When CsIO3 (phase not stated) is measured, the formation enthalpy is -525.9 kJ/mol (298 K). Within r²SCAN, CsIO3 (R3m) is found to have a formation energy of -1.02 eV/atom.

monoclinic Ba2NiAlN3 (C2/m, monoclinic) was studied in r²SCAN, where its net spin moment equals 0.00 μ_B/atom.

Within r²SCAN, orthorhombic ScZr5In2 (Pbam, orthorhombic) is found to have a cell volume per atom of 22.3 Å3/atom.

Within the Bethe-Salpeter equation (on r²SCAN's bands), CaSnSCl2 (Imm2) is found to have an Eb^BSE (lowest singlet exciton) of 0.633 eV, a first bright exciton energy above S1 of 0.000 meV, an energy of the first non-dark singlet exciton relative to the lowest singlet of 0.000 meV, a total oscillator strength per unit volume of the lowest-energy bright exciton of 1.81 per nm³, an oscillator strength of the first bright exciton along its strongest polarization direction of 5.4 per nm³ and a singlet–triplet exchange splitting of the lowest exciton of 442.1 meV.